Computed values

Q: What does r²SCAN+rVV10 give for rhombohedral BaCaPdZn (R3m, no. 160)?
A: The exfoliation energy is 42.4 meV/Å², the exfoliation energy is 178 meV/atom, the exfoliation energy from a better stacking is 43.2 meV/Å², the layer states at Fermi level is 0.76 per eV per atom and the layer step in vacuum level is 0.13 eV.